Calculated properties

1. ScRu2B3 (Cmcm), gap: HSE06, wavelength: 193, period: 100, width: 30, height: 150: r2SCAN, with independent particles film refractive index at 193 nm 1.91, optical constant k of the film at 193 nm 1.99